Calculated properties

orthorhombic Al1 Cs1 F5 K1 [Pmmm]
functional: r²SCAN
cell volume: 146.2 Å³
number of formula units Z: 1